Simulation summary

ordered Ba₀.₅Sr₀.₅Mg₂ (space group F-43m) / PBEsol / lowest optical phonon at the zone centre (negative if imaginary): 92.40 cm⁻¹ / mean linear thermal expansion coefficient at 300 K: 22.26 10⁻⁶/K / mean Grüneisen parameter at 300 K: 1.287 / heat capacity at constant pressure at 300 K: 76.05 J/(mol K) / entropy at 298.15 K: 121.80 J/(mol K)
Cu₂As (space group Fm-3m) / PET-OMAD-S (machine-learned potential) / lowest optical phonon at the zone centre (negative if imaginary): 137.4 cm⁻¹ / mean linear thermal expansion coefficient at 300 K: 14.34 10⁻⁶/K / mean Grüneisen parameter at 300 K: 1.830 / heat capacity at constant pressure at 300 K: 73.23 J/(mol K) / entropy at 298.15 K: 115.23 J/(mol K)